{"compound": "PdGa5 (110) surface", "space_group": "I4/mcm", "system": "outermost layer a half layer of Ga, subsurface Ga", "method": "r2SCAN", "WF [eV]": 4.2}
{"compound": "Nb2FeB2 (110) surface", "space_group": "P4/mbm", "system": "outermost layer a half layer of B, subsurface Nb2B2", "method": "r2SCAN", "WF [eV]": 4.7}